First-principles data

Formula & Space group & Functional & Double refraction at 193 nm calculated from HSE06 hybrid-functional bands & Real part of the complex refractive index at 193 nm from HSE06 bands \\
\hline
orthorhombic Ca$_{2}$TmTaO$_{6}$ & Imm2 & hybrid DFT (HSE06) & 0.158 & 2.66 \\